## LiRhS2 (P-3m1)
r2SCAN+D3(BJ) results
cell volume (Z = 1): 61.25 Å³

## AuCuIn4 (I422)
r²SCAN results
unit cell volume (Z = 2): 250.4 Å³

## Ca2NI (P6_3/mmc)
r²SCAN results
cell volume: 182.0 Å³
number of formula units Z: 2
volume per atom: 22.75 Å³

## MoMnO4 (Cmmm)
GGA-PBEsol results
unit-cell volume (Z = 2): 119.6 Å³

## MnFeCoSi (F-43m)
GGA-PBE results
cell volume (16 atoms): 175.6 Å³
volume per atom: 10.97 Å³

## Be3H4F2 (C2)
HSE results
volume of the unit cell: 165.6 Å³
number of atoms in the cell: 18
volume per atom: 9.200 Å³

## In2Al3As5 (Cmc2_1)
r2SCANh results
cell volume: 990.0 Å³
number of formula units Z: 4

## Ti5C2N3 (P-6m2)
optB86b-vdW results
unit cell volume (Z = 1): 101.0 Å³

## BaCa2AlO4F (I4/mcm)
SevenNet-0 (machine-learned potential) results
cell volume V: 498.1 Å³
number of formula units Z: 4
volume per atom: 13.84 Å³

## BaMgPt (P4/nmm)
r2SCAN+rVV10 results
conventional cell volume (Z = 2): 158.8 Å³

## rutile RuO2
MACE-MPA-0 (machine-learned potential) results
cell volume (6 atoms): 65.83 Å³

## Au (I4/mmm)
GGA-PBE results
unit cell volume: 36.76 Å³
number of atoms in the cell: 2

## CaAlO2 (Imma)
r²SCAN results
cell volume (16 atoms): 206.7 Å³

## Na2AgBi (Cmcm)
r²SCAN results
unit cell volume: 438.7 Å³
number of atoms in the cell: 16

## Li3LaBi2 (P-3m1)
r²SCAN results
unit cell volume (6 atoms): 147.5 Å³
volume per atom: 24.59 Å³

## Pt3Zn2Al (Cmmm)
r²SCAN results
cell volume V: 171.4 Å³
number of formula units Z: 2

## NiAl3Ge3 (P-3m1)
GGA-PBEsol results
unit cell volume: 777.4 Å³
number of formula units Z: 6
volume per atom: 18.51 Å³

## Mo5Sb4 (I4/m)
r²SCAN results
unit cell volume (Z = 2): 356.7 Å³
volume per atom: 19.82 Å³

## VOSe (Pnma)
r2SCAN+rVV10 results
unit-cell volume: 174.7 Å³
number of atoms in the cell: 12

## Rb2LiCoF6 (R-3m)
r2SCAN+U results
unit-cell volume (hexagonal axes, 60 atoms): 830.4 Å³

## Nb4Mo3Ir (Pmmm)
GGA-PBEsol results
unit cell volume: 129.4 Å³
number of formula units Z: 1

## InTi2C (R3m)
r2SCAN+SOC results
unit cell volume (hexagonal axes, Z = 3): 180.3 Å³

## Rb2PdS2 (Immm)
AM05 results
cell volume: 262.4 Å³
number of atoms in the cell: 10

## Sn2GeC5 (P3m1)
SevenNet-l3i5 (machine-learned potential) results
cell volume: 204.4 Å³
number of atoms in the cell: 16